r2SCAN + spin-orbit coupling predicts that conduction electrons in LaBS3 [Pna21] has a highest power factor over relaxation time (300 K) of 17 ×10¹⁰ W/(m K² s), a highest power factor over relaxation time (600 K) of 21 ×10¹⁰ W/(m K² s) and a highest power factor over relaxation time (900 K) of 21 ×10¹⁰ W/(m K² s). hybrid DFT (HSE06) predicts that neutral Xe_i in LaBi2O4I [P4/mmm] (32 atoms per supercell) has a calculated widest gap near the Fermi level of 0.653 eV and a calculated gap between filled and empty levels of 0.653 eV. r2SCAN+rVV10 gives amorphous 36.4Al2O3-45SiO2-11.6P2O5-7Li2O (mol%) (remark: a learned potential made the glass; this method failed its lab check; its conductivities tend to be low) a Allen-Feldman thermal conductivity (100 K) of 0.444 W/(m K), a Allen-Feldman thermal conductivity (150 K) of 0.641 W/(m K), a Allen-Feldman thermal conductivity (200 K) of 0.782 W/(m K), a Allen-Feldman thermal conductivity (250 K) of 0.884 W/(m K), a Allen-Feldman thermal conductivity (400 K) of 1.06 W/(m K) and a Allen-Feldman thermal conductivity (500 K) of 1.12 W/(m K). PET-OMat-S (machine-learned potential) predicts that lithium selenogallate (LiGaSe2) [Pccm] (Pccm configuration, 50% heteroatomic pairs) (remark: doubtful: it includes the strain energy of another functional's geometry) has an energy relative to the Ibam order of 8.052 meV/atom. r2SCAN and r2SCAN+rVV10 gives InAlSnF6 [Cm] an electronic permittivity of 3.08, an ionic permittivity of 15.0, a refractive index of 1.75, a birefringence of 0.072, a reflectance below the gap of 0.075 and an electronic polarisability of 13.2 Å³ per formula unit. hybrid DFT (HSE06) gives BaMnZnF6 [P312] a lowest optical phonon at the zone centre (negative if imaginary) of 72.75 cm⁻¹. DFT (r2SCAN) predicts that AgInCr4S8 [F-43m] has a shear modulus of 34.9 GPa, a Young's modulus of 92.5 GPa, a Poisson ratio of 0.33, a density of 4.24 g/cm³, a hydrostatic bulk modulus of 88.3 GPa and a universal anisotropy index of 0.45. r2SCAN+rVV10 predicts that Ba2S3 [I41md] (evaluated at temperature T = 300 K) has a median free path (heat carriers) of 6.5 nm, a median speed (heat carriers) of 1.6 km/s and a median lifetime (heat carriers) of 3.2 ps.